SnSO5 (space group C2/c) by WC → unit-cell volume (28 atoms) 372.2 Å³, volume per atom 13.29 Å³
SnPb2CaTe4 (space group P2/m, No. 10) by optPBE-vdW → conventional cell volume 278.0 Å³, number of formula units Z 1, volume per atom 34.75 Å³
RuVAs (space group P-62m, No. 189) by r²SCAN → unit cell volume (Z = 3) 131.6 Å³
AsSeI (space group P21/c, No. 14) by GGA-PBEsol → volume of the conventional unit cell 358.8 Å³, number of formula units Z 4